| formula | symmetry | system | functional | incompressibility [GPa] | observed |
|---|---|---|---|---|---|
| CsAcSe₂ | P6₃/mmc, No. 194 | constrained to the CsAcTe₂ lattice | HSE06 | 12 | - |
| C₄H₆CuN₆Na₂O₄ | P2/c, No. 13 | - | r2SCAN+rVV10 | 24 | - |
| NiZr₂S₄ | Cm, No. 8 | - | r2SCAN | 78 | - |
| Sc4PtAl | F-43m | - | r2SCAN | 84 | - |
| MoMn₂C | C222₁, No. 20 | - | r2SCAN | 160 | - |
| Ni₃Au₂Sn₂ | R3̄m, No. 166 | - | r2SCAN | 143 | - |
| Ta₄CuGe | I422, No. 97 | - | r2SCAN | 218 | - |
| ReAl₁₂ | Im3̄, No. 204 | - | r2SCAN | 105 | - |
| Sr₂Rh₄IrSb₃ | P4̄m2, No. 115 | - | r2SCAN | 113 | - |
| Zn₄InGaO₇ | P6₃/mmc, No. 194 | - | r2SCAN | 164 | - |
| Cu2Ga2TeS3 | C2 | - | PBEsol | 77 | - |
| Zr₃WN₆ | Cmc2₁, No. 36 | - | r2SCAN | 188 | - |
| Pd₇Zn | I4/mmm, No. 139 | - | r2SCAN | 179 | - |
| ScAsTe3 | C2/m | - | r2SCAN+rVV10 | 28 | - |
| CaF2-type nickel disilicide | - | - | PBEsol | 156 | - |
| InSbS₄ | P2/m, No. 10 | - | r2SCAN+rVV10 | 34 | - |
| YInOS2 | P4/nmm | - | r2SCAN | 85 | - |
| CrZr₁₅O₆N₁₈ | R3, No. 146 | - | r2SCAN | 194 | - |
| Ir₃Cu | Pm3̄m, No. 221 | - | r2SCAN | 311 | - |
| HfPdGa₂ | P4/mmm, No. 123 | - | SevenNet-0 (machine-learned potential) | 124 | - |
| 6H-boron nitride | - | - | r2SCAN+rVV10 | 395 | BN (4-coordinate): bulk modulus 369 GPa |
| MgNi₂Al | P6₃/mmc, No. 194 | - | MACE-MPA-0 (machine-learned potential) | 103 | - |
| Sc₂ZnB₆ | Pmma, No. 51 | - | r2SCAN | 188 | - |
| Sc2HfIr3Ge3 | Amm2 | - | r2SCAN | 188 | - |
| Ca₃MoN₄ | Pmn2₁, No. 31 | - | r2SCAN | 88 | - |
| AgRuNi₂C | P4/mmm, No. 123 | - | HSE06 | 221 | - |
| Ta₄C₃ | P6₃/mmc, No. 194 | - | r2SCAN | 297 | - |
| Ti₄S₇Te | R3m, No. 160 | - | PET-MAD-S 1.6 (machine-learned potential) | 49 | - |
| LuCuGe | P6₃mc, No. 186 | spin polarization neglected | r2SCAN+rVV10 | 109 | - |
| Al₂Si₃₄C₃₅O | Pmm2, No. 25 | - | r2SCAN | 223 | - |
| Ca3Mn2N4 | C2/m | - | r2SCAN | 96 | - |
| silicon | P222₁, No. 17 | - | r2SCAN | 90 | Si (Fd-3m): bulk modulus 99.2 GPa |